Simulation summary

1. trigonal Ag1 Cu1 Ir1 (space group #156): PET-OMat-S (machine-learned potential) unit-cell volume (Z = 1) 43.90 Å³
2. rhombohedral Cr1 Ge1 O2 (space group #166): PET-OMat-S (machine-learned potential) unit-cell volume (hexagonal axes, Z = 3) 149.9 Å³
3. orthorhombic Al1 Ga1 N1 Sb1 (space group #26): r²SCAN unit-cell volume (8 atoms) 146.7 Å³
4. hexagonal Mg3 Zn1 (space group #187): PBEsol unit-cell volume 80.85 Å³, number of formula units Z 1